Within r2SCAN+U, NaCrF4 (space group P21/c) is found to have a mass density of 3.37 g cm⁻³ and an energy relative to competing phases of -8 meV atom⁻¹.
Measurements on Zr2Ni (I4/mcm) find a density of 7.234 g/cm³ (single crystal, 293 K). CuAl2-type Zr₂Ni was studied in PBE, where its mass density equals 7.23 g cm⁻³, its E_coh equals 6.05 eV/atom and its DOS(EF) equals 1.11 per eV per atom.